PBEsol+DMFT predicts that orthorhombic Nb3RuCN2 in #44 has an electronic specific heat coefficient Cel/T of 9.296 mJ/(mol K²).

PBEsol+DMFT predicts that IrNiSi in P4/nmm has an electronic specific heat coefficient Cel/T of 7.269 mJ/(mol K²).

PBEsol+DMFT gives tetragonal IrRh2Pt in #139 an electronic specific heat coefficient Cel/T of 12.108 mJ/(mol K²).

PBEsol+DMFT gives tetragonal RuRhPt2Al4 in #99 an electronic specific heat coefficient Cel/T of 6.576 mJ/(mol K²).